r2SCAN+rVV10 run on orthorhombic Ca₂MgBi₂ (Cmc2₁, no. 36) finished: formation energy = -0.90 eV/atom
r2SCAN run on tetragonal BaTb₂PdO₅ (P4/mbm, no. 127) (remark: 4f levels left out) finished: E above hull = 0.0 meV/atom, theoretical density = 8.48 g cm⁻³